Compound & Symmetry & Case & Functional & Remark & Result \\
\hline
ZrPdZnAl & No. 216 & - & DFT (r2SCAN) & - & unscreened plasma energy of free electrons 5.12 eV; lowest plasmon 14.89 eV; interband onset 0.60 eV; plasmonic quality −ε1/ε2 at 633 nm 0.07; sunlight absorbed by an opaque piece 48 %; daylight through a 10 nm film 33 % \\
Ti(CO3)2 & P21/c & - & DFT (r2SCAN) & - & energy above hull 47 meV/atom; cohesive energy 6.08 eV/atom; density 2.67 g/cm³ \\
Ag2BaSnSe4 (001)/hexagonal CdSe (11-20) interface & - & - & r2SCAN+rVV10 & - & work of separation 0.632 J/m²; shortest distance across 2.70 Å; interface dipole -0.0589 eV \\
strontium digallide (SrGa2) & No. 191 & - & DFT (r2SCAN) & - & resistivity at 300 K (a) 22 μΩ cm; resistivity at 300 K (c) 54 μΩ cm \\
Mn2Ir6B & No. 225 & - & DFT (r2SCAN) & metallic, and in good metals electrons carry most of the heat & bulk over shear modulus 2.14; longitudinal sound speed 5.04 km/s; transverse sound speed 2.70 km/s; mean sound speed 3.02 km/s; Debye temperature 376 K; minimum lattice thermal conductivity 1.0 W/(m K) \\
YSc2AuC & No. 123 & - & DFT (r2SCAN) & - & formation energy -0.7 eV per atom \\
Y2MnSbO7 & Imma & - & hybrid DFT (HSE06) & - & sizes of the largest moments within atomic spheres (Mn) 3.40 μB \\
Cs3K3MnBr8 & No. 166 & - & r2SCAN + SOC & - & magnetic anisotropy constant 0.0032 MJ/m³; magnetic anisotropy energy 0.012 meV per magnetic atom; spin magnetisation 0.09 T \\
La4RhPtAu2 & No. 10 & - & DFT (r2SCAN) & - & mean Bader charge (La) 1.49 e; mean Bader charge (Rh) -1.68 e; mean Bader charge (Pt) -1.71 e; mean Bader charge (Au) -1.29 e \\
Ag2NiRhO4 & No. 10 & - & r2SCAN+U & - & field gradient Vzz (Ni) 0.55 ×10²¹ V/m²; field gradient's asymmetry (Ni) 0.81; quadrupole coupling size (Ni) 2.14 MHz; highest NQR line (Ni) 1.18 MHz; field gradient Vzz (Rh) -4.01 ×10²¹ V/m²; field gradient's asymmetry (Rh) 0.03 \\
hexagonal zirconium monoxide & - & at 600 K & DFT (r2SCAN) & - & frequency below which heat is carried (50%) 128 cm-1; frequency below which heat is carried (90%) 219 cm-1 \\
Sc4Mg3Zr & No. 123 & - & DFT (r2SCAN) & - & absorption of a small sphere in water (400 to 700 nm) 21 μm²/μm³; absorption of a small sphere in water (700 to 1350 nm) 6.0 μm²/μm³ \\